DFT results

According to r²SCAN, NiIr2Se4 (C2/m) has a shear modulus G of 41 GPa and a Young's modulus of 106 GPa.
According to r²SCAN, LaTiGe3 (P63/mmc) has a shear modulus G of 67.1 GPa, a Young's modulus of 163 GPa, a Poisson's coefficient ν of 0.22, a density ρ of 6.58 g/cc, a bulk modulus −V(∂P/∂V) of 96.1 GPa and an A_U of 0.05.
At the PBEsol level, Ti5In2C3 (R-3m) shows a shear modulus G of 115 GPa and a Young's modulus of 275 GPa.
According to r²SCAN, RaPd2P4 (I4/mmm) has a shear modulus G of 29 GPa and a Young's modulus of 78 GPa.
At the r2SCAN+rVV10 level, Ba2CaLaS4 (P2/m, no. 10) shows a shear modulus G of 34.1 GPa, a Young's modulus of 85.9 GPa, a Poisson's coefficient ν of 0.26, a density ρ of 4.34 g/cc, a bulk modulus −V(∂P/∂V) of 59.4 GPa and an A_U of 1.1.
According to r²SCAN, TaNb2VTe8 (R3m) has a shear modulus G of 17 GPa and a Young's modulus of 41 GPa.
At the r²SCAN level, Ca2RhRuO6 (P2_1/c, no. 14) shows a shear modulus G of 83.7 GPa, a Young's modulus of 218 GPa, a Poisson's coefficient ν of 0.30, a density ρ of 5.58 g/cc, a bulk modulus −V(∂P/∂V) of 186 GPa and an A_U of 0.53.
According to r2SCAN+rVV10, CdI2-type hafnium disulfide has a shear modulus G of 27.3 GPa, a Young's modulus of 66.4 GPa, a Poisson's coefficient ν of 0.22, a density ρ of 6.00 g/cc, a bulk modulus −V(∂P/∂V) of 29.6 GPa and an A_U of 5.7. In the lab, it shows a density of 6.03 g/cm³ and a bulk modulus of 31.9 GPa.
At the r2SCAN+rVV10 level, Zr2PTe2 (R-3m, no. 166) shows a shear modulus G of 30.1 GPa, a Young's modulus of 73.8 GPa, a Poisson's coefficient ν of 0.23, a density ρ of 6.19 g/cc, a bulk modulus −V(∂P/∂V) of 39.6 GPa and an A_U of 1.8.
According to r²SCAN, niobium(III) oxide (C2/c, no. 15) has a shear modulus G of 114 GPa and a Young's modulus of 294 GPa.
At the PBEsol level, LaTe2S (Cmcm, no. 63) shows a shear modulus G of 25 GPa and a Young's modulus of 62 GPa.
According to r²SCAN, Mg2CrRh3 (Cmmm) has a shear modulus G of 79.1 GPa, a Young's modulus of 201 GPa, a Poisson's coefficient ν of 0.27, a density ρ of 7.94 g/cc, a bulk modulus −V(∂P/∂V) of 147 GPa and an A_U of 0.28.
At the r2SCAN+rVV10 level, BiAlTe (Pnma, no. 62) shows a shear modulus G of 18 GPa and a Young's modulus of 44 GPa.
According to r²SCAN, La2CoBi4 (P-4m2, no. 115) has a shear modulus G of 32 GPa and a Young's modulus of 81 GPa.
According to r²SCAN, La2CoPtC (P4/mmm, no. 123) has a shear modulus G of 37.9 GPa, a Young's modulus of 101 GPa, a Poisson's coefficient ν of 0.33, a density ρ of 8.83 g/cc, a bulk modulus −V(∂P/∂V) of 101 GPa and an A_U of 3.0.
According to r²SCAN, La2CoAgN (P4/mmm) has a shear modulus G of 40.6 GPa, a Young's modulus of 106 GPa, a Poisson's coefficient ν of 0.31, a density ρ of 7.37 g/cc, a bulk modulus −V(∂P/∂V) of 89.9 GPa and an A_U of 0.77.
According to r2SCAN+rVV10, orthorhombic bismuth metasilicate (Cmc2_1, no. 36) has a shear modulus G of 53 GPa and a Young's modulus of 133 GPa.
According to r2SCAN+U, FeNbF6 (P-1, no. 2) has a shear modulus G of 16.8 GPa, a Young's modulus of 37.1 GPa, a Poisson's coefficient ν of 0.10, a density ρ of 3.82 g/cc, a bulk modulus −V(∂P/∂V) of 10.7 GPa and an A_U of 5.8.
At the r²SCAN level, K3NS2O6·H2O (P-1, no. 2) shows a shear modulus G of 13.1 GPa, a Young's modulus of 34.0 GPa, a Poisson's coefficient ν of 0.29, a density ρ of 2.46 g/cc, a bulk modulus −V(∂P/∂V) of 26.2 GPa and an A_U of 1.1.
At the r2SCAN+rVV10 level, In2V3Cl8 (P6_3/mmc, no. 194) shows a shear modulus G of 11 GPa and a Young's modulus of 28 GPa.
According to r²SCAN, Sc4Bi2AsP (P2/m, no. 10) has a shear modulus G of 44.2 GPa, a Young's modulus of 112 GPa, a Poisson's coefficient ν of 0.26, a density ρ of 6.33 g/cc, a bulk modulus −V(∂P/∂V) of 78.9 GPa and an A_U of 0.64.
According to r²SCAN, TiTaC2 (P4/mmm) has a shear modulus G of 229 GPa, a Young's modulus of 549 GPa, a Poisson's coefficient ν of 0.20, a density ρ of 9.85 g/cc, a bulk modulus −V(∂P/∂V) of 305 GPa and an A_U of 0.07.
At the r²SCAN level, Al(TeO3)F (P2_1/c, no. 14) shows a shear modulus G of 59.0 GPa, a Young's modulus of 145 GPa, a Poisson's coefficient ν of 0.23, a density ρ of 5.04 g/cc, a bulk modulus −V(∂P/∂V) of 84.1 GPa and an A_U of 0.55.
According to r²SCAN, cubic double perovskite strontium zinc tungstate has a shear modulus G of 73.5 GPa, a Young's modulus of 190 GPa, a Poisson's coefficient ν of 0.29, a density ρ of 6.90 g/cc, a bulk modulus −V(∂P/∂V) of 154 GPa and an A_U of 0.11.
According to r²SCAN, HfZrS3 (C2/m, no. 12) has a shear modulus G of 52.3 GPa, a Young's modulus of 131 GPa, a Poisson's coefficient ν of 0.25, a density ρ of 6.02 g/cc, a bulk modulus −V(∂P/∂V) of 86.4 GPa and an A_U of 0.71.
At the r²SCAN level, Ba2NiO4 (I4/mmm, no. 139) shows a shear modulus G of 48 GPa and a Young's modulus of 123 GPa.
At the r²SCAN level, Ba2AgGa2 (C2/m, no. 12) shows a shear modulus G of 12.8 GPa, a Young's modulus of 33.1 GPa, a Poisson's coefficient ν of 0.30, a density ρ of 5.46 g/cc, a bulk modulus −V(∂P/∂V) of 26.6 GPa and an A_U of 0.60.
At the r²SCAN level, MnCu2Al3 (P4/mmm, no. 123) shows a shear modulus G of 63.6 GPa, a Young's modulus of 164 GPa, a Poisson's coefficient ν of 0.29, a density ρ of 5.53 g/cc, a bulk modulus −V(∂P/∂V) of 127 GPa and an A_U of 3.4.
At the r²SCAN level, Ba2Rh2In (C2/c, no. 15) shows a shear modulus G of 19.4 GPa, a Young's modulus of 52.0 GPa, a Poisson's coefficient ν of 0.34, a density ρ of 7.34 g/cc, a bulk modulus −V(∂P/∂V) of 52.6 GPa and an A_U of 0.22.
According to r2SCAN+rVV10, Ag2In2TeS3 (C2, no. 5) has a shear modulus G of 13 GPa and a Young's modulus of 37 GPa.
According to r²SCAN, Ir2WGa (P4/mmm, no. 123) has a shear modulus G of 137 GPa, a Young's modulus of 355 GPa, a Poisson's coefficient ν of 0.30, a density ρ of 18.5 g/cc, a bulk modulus −V(∂P/∂V) of 289 GPa and an A_U of 0.47.
According to r²SCAN, Ca2MgZn3Al4 (P-4m2, no. 115) has a shear modulus G of 33.3 GPa, a Young's modulus of 84.2 GPa, a Poisson's coefficient ν of 0.26, a density ρ of 3.37 g/cc, a bulk modulus −V(∂P/∂V) of 59.6 GPa and an A_U of 0.99.